Computed values

Within r2SCAN+rVV10, CaScSb [I4/mmm] is found to have a shear modulus of elasticity of 35.1 GPa, a tensile modulus of 86.5 GPa, a ν of 0.23, a mass per unit volume of 4.19 g/cm³, a hydrostatic bulk modulus of 53.7 GPa and an AU of 0.16.
the strontium cerium phosphide SrCeP2 [R-3m, No. 166] was studied in r2SCAN+rVV10, where its shear modulus of elasticity equals 40.5 GPa, its tensile modulus equals 101 GPa, its ν equals 0.25, its mass per unit volume equals 4.54 g/cm³, its hydrostatic bulk modulus equals 67.8 GPa and its AU equals 0.60.
Within r²SCAN, the bismuth titanium fluoride Bi6TiF22 [P-1, No. 2] is found to have a shear modulus of elasticity of 22 GPa and a tensile modulus of 56 GPa.
the scandium manganese aluminum silicide Sc3Mn3Al7Si5 [P63/mmc, No. 194] was studied in r²SCAN, where its shear modulus of elasticity equals 111 GPa, its tensile modulus equals 257 GPa, its ν equals 0.16, its mass per unit volume equals 3.95 g/cm³, its hydrostatic bulk modulus equals 126 GPa and its AU equals 0.01.
Within r²SCAN, the hafnium zirconium cobalt arsenide HfZrCoAs [P21/m, No. 11] is found to have a shear modulus of elasticity of 85.0 GPa, a tensile modulus of 213 GPa, a ν of 0.25, a mass per unit volume of 9.63 g/cm³, a hydrostatic bulk modulus of 142 GPa and an AU of 0.35.
Within r²SCAN, the Sr-Ca-Cu-Au compound SrCaCuAu [Amm2, No. 38] is found to have a shear modulus of elasticity of 18.8 GPa, a tensile modulus of 48.7 GPa, a ν of 0.30, a mass per unit volume of 6.04 g/cm³, a hydrostatic bulk modulus of 40.3 GPa and an AU of 0.26.
Within r2SCAN+rVV10, SrCaMgSbAs [Cmc21] is found to have a shear modulus of elasticity of 25.6 GPa, a tensile modulus of 64.0 GPa, a ν of 0.25, a mass per unit volume of 3.93 g/cm³, a hydrostatic bulk modulus of 42.2 GPa and an AU of 0.31.
the titanium cobalt gallium boride Ti2Co5GaB2 [P4/mbm, No. 127] was studied in r²SCAN, where its shear modulus of elasticity equals 128 GPa, its tensile modulus equals 323 GPa, its ν equals 0.26, its mass per unit volume equals 7.66 g/cm³, its hydrostatic bulk modulus equals 228 GPa and its AU equals 0.33.
Within r²SCAN, the Hf-Zr-Zn compound HfZrZn [Fmmm, No. 69] is found to have a shear modulus of elasticity of 33.3 GPa, a tensile modulus of 90.9 GPa, a ν of 0.36, a mass per unit volume of 9.46 g/cm³, a hydrostatic bulk modulus of 111 GPa and an AU of 3.0.
BaLaCuO2(BO3) [P4bm, No. 100] was studied in r²SCAN, where its shear modulus of elasticity equals 60.2 GPa, its tensile modulus equals 154 GPa, its ν equals 0.28, its mass per unit volume equals 6.12 g/cm³, its hydrostatic bulk modulus equals 114 GPa and its AU equals 0.40.
the scandium gallium nitride Sc6Ga2N [Fm-3m, No. 225] was studied in r²SCAN, where its shear modulus of elasticity equals 47.5 GPa, its tensile modulus equals 120 GPa, its ν equals 0.27, its mass per unit volume equals 4.16 g/cm³, its hydrostatic bulk modulus equals 85.6 GPa and its AU equals 0.68.
Measurements on HfN (Fm-3m) find a shear modulus of 202 GPa (cubic) and a Young's modulus of 420 GPa (ceramic, 298 K, stoichiometric, porosity unknown). Within GGA-PBEsol, rocksalt hafnium nitride is found to have a shear modulus of elasticity of 167 GPa and a tensile modulus of 419 GPa.
Ca3Mg2Al4Si4P2 [C2/m, No. 12] was studied in r²SCAN, where its shear modulus of elasticity equals 48 GPa and its tensile modulus equals 114 GPa.
the calcium indium germanide CaInGe [P-62m, No. 189] was studied in r²SCAN, where its shear modulus of elasticity equals 18.1 GPa, its tensile modulus equals 48.5 GPa, its ν equals 0.34, its mass per unit volume equals 5.14 g/cm³, its hydrostatic bulk modulus equals 49.7 GPa and its AU equals 0.35.
Sr2PbO4 (strontium orthoplumbate) [Pbam, No. 55] was studied in r²SCAN, where its shear modulus of elasticity equals 50 GPa and its tensile modulus equals 128 GPa.
Within r²SCAN, the strontium zirconium oxide Sr4Zr4O11 [Pm, No. 6] is found to have a shear modulus of elasticity of 80.2 GPa, a tensile modulus of 202 GPa, a ν of 0.26, a mass per unit volume of 5.32 g/cm³, a hydrostatic bulk modulus of 138 GPa and an AU of 0.06.
the silver palladium fluoride Ag2PdF5 [C2/c, No. 15] was studied in r²SCAN, where its shear modulus of elasticity equals 14.7 GPa, its tensile modulus equals 40.7 GPa, its ν equals 0.39, its mass per unit volume equals 6.05 g/cm³, its hydrostatic bulk modulus equals 54.8 GPa and its AU equals 2.3.
the Sc-Nb-Co compound Sc5NbCo6 [Immm, No. 71] was studied in r²SCAN, where its shear modulus of elasticity equals 72.9 GPa, its tensile modulus equals 181 GPa, its ν equals 0.24, its mass per unit volume equals 6.07 g/cm³, its hydrostatic bulk modulus equals 117 GPa and its AU equals 0.03.
Within r²SCAN, the Mn-Rh compound MnRh4 [I4/m, No. 87] is found to have a shear modulus of elasticity of 124 GPa and a tensile modulus of 315 GPa.
the Co-Ni-Cu compound CoNi6Cu [P4/mmm, No. 123] was studied in r²SCAN, where its shear modulus of elasticity equals 96.3 GPa, its tensile modulus equals 251 GPa, its ν equals 0.30, its mass per unit volume equals 9.26 g/cm³, its hydrostatic bulk modulus equals 212 GPa and its AU equals 1.2.
Ti2Fe2RhIrAl2 [P-4m2, No. 115] was studied in r²SCAN, where its shear modulus of elasticity equals 140 GPa, its tensile modulus equals 346 GPa, its ν equals 0.24, its mass per unit volume equals 8.84 g/cm³, its hydrostatic bulk modulus equals 221 GPa and its AU equals 0.00.
the Cu-Ga compound Cu3Ga [I4/mmm, No. 139] was studied in r²SCAN, where its shear modulus of elasticity equals 41 GPa and its tensile modulus equals 113 GPa.
Within r2SCAN+rVV10, KP [P212121] is found to have a shear modulus of elasticity of 11.7 GPa, a tensile modulus of 30.0 GPa, a ν of 0.28, a mass per unit volume of 2.14 g/cm³, a hydrostatic bulk modulus of 22.8 GPa and an AU of 0.98.
the calcium bismuth iron oxide CaBiFe2O6 [R3, No. 146] was studied in r2SCAN+U, where its shear modulus of elasticity equals 65.4 GPa, its tensile modulus equals 170 GPa, its ν equals 0.30, its mass per unit volume equals 6.34 g/cm³, its hydrostatic bulk modulus equals 136 GPa and its AU equals 0.30.